{"formula": "BeHgZn3S3Te2", "sg": "Cm", "xc": "DFT-PBEsol", "cell volume (20 atoms) [Å³]": 446.0, "volume per atom [Å³]": 22.30}
{"formula": "Ru3Pd3Ge2Si", "sg": "P-6", "xc": "DFT-PBEsol", "cell volume V (9 atoms) [Å³]": 128.9}
{"formula": "RbKMg2Sb2", "sg": "P4mm", "xc": "r2SCAN+rVV10", "volume of the conventional unit cell (6 atoms) [Å³]": 195.1, "volume per atom [Å³]": 32.52}
{"formula": "Mn5Ta2O12", "sg": "R-3", "xc": "DFT-r2SCAN", "volume of the conventional unit cell (hexagonal axes) [Å³]": 620.7, "number of formula units Z": 3}